phonons at Γ and the response to a field (r2SCAN+rVV10) gives MoSe2 (space group R3m) a static permittivity, as AMSET was given it of 13.3 and a polar phonon's effective energy of 38 meV. HSE06 + spin-orbit coupling gives free carriers (electrons) in AuLi3O3 (space group P4_2/mnm) a Seebeck coefficient at 600 K (doping 1e+18 per cm³) of -726 μV/K, a Seebeck coefficient at 600 K (doping 1e+19 per cm³) of -528 μV/K, a Seebeck coefficient at 600 K (doping 1e+20 per cm³) of -332 μV/K and a Seebeck coefficient at 600 K (doping 1e+21 per cm³) of -150 μV/K. GGA-PBEsol gives AgCuSeSiTe3Zn (space group P1) an energy of formation of -0.2 eV/atom. rev-vdW-DF2 gives a 2D sheet of ClHSZr (space group R3m) (1L nanosheet) a hole mass (harmonic mean over directions) of 0.615 m_e. r²SCAN gives Ca3Ti2O7 (space group Pbcn) a mean Bader charge (Ca) of 1.59 e, a mean Bader charge (Ti) of 2.32 e and a mean Bader charge (O) of -1.35 e. r2SCAN+rVV10 predicts that AlBr6Cs2Hg (space group Fm-3m) has a density of 4.94 g/cm³, an energy above competing phases of 99 meV/atom, a cohesive energy of 2.87 eV/atom and a states at Fermi level of 0.17 per eV per atom. GGA-PBEsol predicts that AlS2Sn (space group R-3m) has a density of states within about 0.2 eV of the Fermi level of 0.177 states/eV per atom, a mean Fermi velocity of 8.679 10⁵ m/s, a shear modulus (Hill average) of 26.97 GPa, a Young's modulus (Hill average) of 71.66 GPa, an elastic constant C11 of 124.2 GPa and an elastic constant C12 of 42.32 GPa. r2SCAN+U gives Cs2F7Np2O4P (space group P2_1/c) a calculated band gap of 1.9 eV.